First-principles data

Cu5Ag (space group P-62m)
functional: PBEsol+D3(BJ)
unit cell volume: 70.62 Å³
number of formula units Z: 1
volume per atom: 11.77 Å³

Cu2Ca3Ge3 (space group Cmcm)
functional: DFT-r2SCAN
unit cell volume: 651.5 Å³
number of formula units Z: 4

Cu8Mn (space group I4/mmm)
functional: DFT-r2SCAN
remark: not the ground state
unit cell volume: 213.1 Å³
number of formula units Z: 2

LiCs2AsO4 (space group Cmc2_1)
functional: DFT-HSE06
unit cell volume: 612.8 Å³
number of atoms in the cell: 32

HfSc5N4 (space group C2/m)
functional: DFT-r2SCAN
unit cell volume (Z = 2): 279.4 Å³
volume per atom: 13.97 Å³

CuNd3SiS7 (space group P6_3)
functional: r²SCAN+rVV10
unit cell volume: 512.6 Å³
number of atoms in the cell: 24

Ir2Cr2C (space group R-3m)
functional: vdW-DF2
unit cell volume (hexagonal axes, 15 atoms): 185.9 Å³

AlYPAs (space group Cm)
functional: SCAN+rVV10
unit cell volume (Z = 4): 371.4 Å³

GeZrTi2O8 (space group Cmm2)
functional: SevenNet-0 (machine-learned potential)
unit cell volume (Z = 2): 267.2 Å³

WN (space group P63mc)
functional: RPBE
unit cell volume: 48.11 Å³
number of atoms in the cell: 4

Mg3AsBi (space group Pmm2)
functional: SevenNet-0 (machine-learned potential)
unit cell volume: 138.7 Å³
number of formula units Z: 1
volume per atom: 27.74 Å³

Ni3PtMn2 (space group P4/mmm)
functional: DFT-PBEsol
unit cell volume: 71.63 Å³
number of formula units Z: 1

AuIr2Nb2 (space group P4/mbm)
functional: DFT-r2SCAN
unit cell volume (10 atoms): 168.9 Å³
volume per atom: 16.89 Å³

TaAg3Se2S2 (space group C2)
functional: r²SCAN+rVV10
unit cell volume: 376.5 Å³
number of atoms in the cell: 16
volume per atom: 23.53 Å³

rock-salt MgS
functional: PET-OMAD-S (machine-learned potential)
unit cell volume (8 atoms): 138.8 Å³
volume per atom: 17.35 Å³

AlBN2 (space group P-4m2)
functional: DFT-PBEsol
unit cell volume: 64.14 Å³
number of formula units Z: 2

Al6NiRuTi4 (space group Imm2)
functional: MACE-MPA-0 (machine-learned potential)
unit cell volume: 361.2 Å³
number of atoms in the cell: 24
volume per atom: 15.05 Å³

Cu2BaPBr (space group I4mm)
functional: DFT-PBE
unit cell volume (Z = 2): 248.4 Å³

NbSc3O (space group Pm-3m)
functional: MACE-MPA-0 (machine-learned potential)
unit cell volume (5 atoms): 87.99 Å³

InSbAlAs3 (space group Imm2)
functional: DFT-r2SCAN
unit cell volume (12 atoms): 340.3 Å³

CsO3Br (space group R3m)
functional: SevenNet-0 (machine-learned potential)
unit cell volume (hexagonal axes): 325.8 Å³
number of atoms in the cell: 15

ZrBe2 (space group P6/mmm)
functional: DFT-HSE06
unit cell volume: 40.58 Å³
number of atoms in the cell: 3

rock-salt LaTe (space group Fm-3m)
functional: DFT-PBE
unit cell volume: 272.6 Å³
number of formula units Z: 4

Mo4TiNb (space group Cmmm)
functional: SevenNet-l3i5 (machine-learned potential)
unit cell volume: 195.9 Å³
number of formula units Z: 2